DFT results

compound, space group, method, mean imaginary part of the interband dielectric function from 800 to 2500 nm
MoZn, No. 11, DFT (r2SCAN), 37
LaRhSb, No. 194, r2SCAN+rVV10, 24
Co2MoP4W, No. 187, DFT (r2SCAN), 16
Ni3Zr7, No. 186, DFT (r2SCAN), 55